First-principles data

r2SCAN meta-GGA predicts that the 193Ir Mössbauer spectrum of Rh<sub>4</sub>IrPt<sub>3</sub> (#12) has an Ir Mössbauer shift δ (w.r.t. Ir metal) of 0.25 mm/s.

r2SCAN meta-GGA gives the 193Ir Mössbauer spectrum of RhIrB (#43) an Ir Mössbauer shift δ (w.r.t. Ir metal) of -0.03 mm/s.

r2SCAN meta-GGA predicts that the 193Ir Mössbauer spectrum of MoIrPt2 (Pmm2) has an Ir Mössbauer shift δ (w.r.t. Ir metal) of 0.31 mm/s.

r2SCAN meta-GGA predicts that the 193Ir Mössbauer spectrum of Y<sub>2</sub>RuIrIn (#44) has an Ir Mössbauer shift δ (w.r.t. Ir metal) of 1.74 mm/s.

r2SCAN meta-GGA gives the 193Ir Mössbauer spectrum of cubic Laves phase HoIr<sub>2</sub> an Ir Mössbauer shift δ (w.r.t. Ir metal) of 1.07 mm/s.

r2SCAN meta-GGA gives the 193Ir Mössbauer spectrum of Ni<sub>3</sub>Ir (#62) an Ir Mössbauer shift δ (w.r.t. Ir metal) of 1.03 mm/s.

r2SCAN meta-GGA gives the 193Ir Mössbauer spectrum of Ti<sub>8</sub>Ir<sub>2</sub>Ga (#12) an Ir Mössbauer shift δ (w.r.t. Ir metal) of 1.82 mm/s.

r2SCAN meta-GGA gives the 193Ir Mössbauer spectrum of Y2Rh3IrGa4 (P-4m2) an Ir Mössbauer shift δ (w.r.t. Ir metal) of 0.13 mm/s.

r2SCAN meta-GGA predicts that the 193Ir Mössbauer spectrum of Rb<sub>2</sub>TlIrO<sub>4</sub> (#119) has an Ir Mössbauer shift δ (w.r.t. Ir metal) of 2.71 mm/s.

r²SCAN+rVV10 predicts that the 193Ir Mössbauer spectrum of Ba<sub>2</sub>RuIrGe<sub>2</sub> (#115) has an Ir Mössbauer shift δ (w.r.t. Ir metal) of -0.22 mm/s.

r2SCAN meta-GGA gives the 193Ir Mössbauer spectrum of K<sub>4</sub>IrO<sub>6</sub> (#167) an Ir Mössbauer shift δ (w.r.t. Ir metal) of 2.30 mm/s.

r2SCAN meta-GGA predicts that the 193Ir Mössbauer spectrum of LaIrO4 (P21/c) has an Ir Mössbauer shift δ (w.r.t. Ir metal) of -0.35 mm/s.

r2SCAN meta-GGA predicts that the 193Ir Mössbauer spectrum of Rh2Ir (Immm) has an Ir Mössbauer shift δ (w.r.t. Ir metal) of 0.62 mm/s.

r2SCAN meta-GGA predicts that the 193Ir Mössbauer spectrum of Tl<sub>2</sub>BaIrO<sub>6</sub> (#31) has an Ir Mössbauer shift δ (w.r.t. Ir metal) of 0.00 mm/s.

r2SCAN meta-GGA predicts that the 193Ir Mössbauer spectrum of RhIr<sub>2</sub>Al<sub>8</sub> (#71) has an Ir Mössbauer shift δ (w.r.t. Ir metal) of 0.69 mm/s.

r2SCAN meta-GGA gives the 193Ir Mössbauer spectrum of La2Ni4IrSb3 (P-4m2) an Ir Mössbauer shift δ (w.r.t. Ir metal) of 0.44 mm/s.

r2SCAN meta-GGA predicts that the 193Ir Mössbauer spectrum of LaZrTiIr<sub>2</sub> (#119) has an Ir Mössbauer shift δ (w.r.t. Ir metal) of 2.68 mm/s.

r²SCAN+rVV10 gives the 193Ir Mössbauer spectrum of Ba<sub>6</sub>IrAu (#12) an Ir Mössbauer shift δ (w.r.t. Ir metal) of 3.18 mm/s.

r2SCAN meta-GGA predicts that the 193Ir Mössbauer spectrum of Ce<sub>2</sub>IrIn<sub>8</sub> (#123) has an Ir Mössbauer shift δ (w.r.t. Ir metal) of -0.76 mm/s.

r²SCAN+rVV10 gives the 193Ir Mössbauer spectrum of Y6IrCl10 (#2) an Ir Mössbauer shift δ (w.r.t. Ir metal) of 3.67 mm/s.

r2SCAN meta-GGA gives the 193Ir Mössbauer spectrum of NiRh<sub>6</sub>Ir (#123) an Ir Mössbauer shift δ (w.r.t. Ir metal) of 0.73 mm/s.

r2SCAN meta-GGA gives the 193Ir Mössbauer spectrum of MoIr<sub>2</sub>Al<sub>8</sub> (#71) an Ir Mössbauer shift δ (w.r.t. Ir metal) of 0.38 mm/s.

r2SCAN meta-GGA predicts that the 193Ir Mössbauer spectrum of CoIrSb<sub>6</sub> (#12) has an Ir Mössbauer shift δ (w.r.t. Ir metal) of -0.36 mm/s.

r²SCAN+rVV10 gives the 193Ir Mössbauer spectrum of BaIrSi (#129) an Ir Mössbauer shift δ (w.r.t. Ir metal) of 0.02 mm/s.

r²SCAN+rVV10 gives the 193Ir Mössbauer spectrum of Pd<sub>5</sub>IrSe<sub>12</sub> (#12) an Ir Mössbauer shift δ (w.r.t. Ir metal) of -0.59 mm/s.

r2SCAN meta-GGA gives the 193Ir Mössbauer spectrum of Li<sub>2</sub>ScIrO<sub>6</sub> (#14) an Ir Mössbauer shift δ (w.r.t. Ir metal) of 1.52 mm/s.

r²SCAN+rVV10 gives the 193Ir Mössbauer spectrum of Nb<sub>2</sub>IrS<sub>6</sub> (#12) an Ir Mössbauer shift δ (w.r.t. Ir metal) of -0.80 mm/s.

r2SCAN meta-GGA gives the 193Ir Mössbauer spectrum of Ti<sub>4</sub>IrGa (#12) an Ir Mössbauer shift δ (w.r.t. Ir metal) of 1.70 mm/s.